DFT results

the P3_121 BiPO4 (0001)/Fd-3m Si (111) interface was studied in r2SCAN+rVV10 with HSE06 band edges, where its valence band offset (film relative to the substrate) equals -2.66 eV and its conduction band offset (film relative to the substrate) equals 1.31 eV.
the C2/c CaAl4O7 (11-1)/C2 BaTi2O5 (001) interface was studied in r2SCAN+rVV10 with HSE06 band edges, where its valence band offset (film relative to the substrate) equals -0.524 eV and its conduction band offset (film relative to the substrate) equals 1.79 eV.
Within r2SCAN+rVV10 with HSE06 band edges, the Fd-3m Lu2Ti2O7 (100)/Fm-3m BaTe (100) interface is found to have a valence band offset (film relative to the substrate) of -2.51 eV and a conduction band offset (film relative to the substrate) of -0.286 eV.
Within r2SCAN+rVV10 with HSE06 band edges, the P2/c ZnWO4 (010)/Pnma Ca2Ge (100) interface is found to have a valence band offset (film relative to the substrate) of -4.17 eV and a conduction band offset (film relative to the substrate) of -0.51 eV.
Within r2SCAN+rVV10 with HSE06 band edges, F-43m AlSb(110) on Pnma Ca2Ge(011) is found to have a valence band offset (film relative to the substrate) of -0.563 eV and a conduction band offset (film relative to the substrate) of 0.296 eV.
the R-3m NaTmS2 (0001)/I4_1/amd TbPO4 (100) interface was studied in r2SCAN+rVV10 with HSE06 band edges (remark: 4f levels left out), where its valence band offset (film relative to the substrate) equals 4.24 eV and its conduction band offset (film relative to the substrate) equals -0.50 eV.
Within r2SCAN+rVV10 with HSE06 band edges, the Fm-3m Na2O (110)/P-4m2 CdZnTe2 (100) [zincblende (110)] interface is found to have a valence band offset (film relative to the substrate) of -1.19 eV and a conduction band offset (film relative to the substrate) of 0.88 eV.
the Fm-3m Li2S (111)/Fm-3m K2O (111) interface was studied in r2SCAN+rVV10 with HSE06 band edges, where its valence band offset (film relative to the substrate) equals -1.11 eV and its conduction band offset (film relative to the substrate) equals -0.00147 eV.
the Cm InGa3N4 (010) [wurtzite (11-20)]/I-42d MgGeAs2 (100) interface was studied in r2SCAN+rVV10 with HSE06 band edges, where its valence band offset (film relative to the substrate) equals -1.00 eV and its conduction band offset (film relative to the substrate) equals -0.326 eV.
Within r2SCAN+rVV10 with HSE06 band edges, the Fm-3m Tl2PtCl6 (110)/P4_2/mnm SnO2 (110) interface is found to have a valence band offset (film relative to the substrate) of 1.51 eV and a conduction band offset (film relative to the substrate) of 1.21 eV.
the Pnma YScO3 (100)/C2/c Y2MoO6 (010) interface was studied in r2SCAN+rVV10 with HSE06 band edges, where its valence band offset (film relative to the substrate) equals 0.12 eV and its conduction band offset (film relative to the substrate) equals 3.09 eV.
the P-4m2 Ga2AsP (100) [zincblende (110)]/Pnma SrSnO3 (001) interface was studied in r2SCAN+rVV10 with HSE06 band edges, where its valence band offset (film relative to the substrate) equals 3.49 eV and its conduction band offset (film relative to the substrate) equals 1.68 eV.
Within r2SCAN+rVV10 with HSE06 band edges, the C2/m Al2O3 (100)/Amm2 BaTiO3 (100) interface is found to have a valence band offset (film relative to the substrate) of 0.101 eV and a conduction band offset (film relative to the substrate) of 3.22 eV.
Within r2SCAN+rVV10 with HSE06 band edges, the P-4m2 AlInAs2 (100) [zincblende (110)]/R-3m Ba2NF (10-14) interface is found to have a valence band offset (film relative to the substrate) of 0.20 eV and a conduction band offset (film relative to the substrate) of -0.24 eV.
the I-42d CuInS2 (101)/I-42d AgAlS2 (101) interface, lattice match 2 was studied in r2SCAN+rVV10 (remark: this method missed its lab check), where its valence band offset (film relative to the substrate) equals 0.96 eV and its conduction band offset (film relative to the substrate) equals -1.21 eV.
P42/mnm MnO2(100) on P21/c Pb2O3(10-1) was studied in r2SCAN+rVV10 with HSE06 band edges, where its valence band offset (film relative to the substrate) equals -0.43 eV and its conduction band offset (film relative to the substrate) equals -0.64 eV.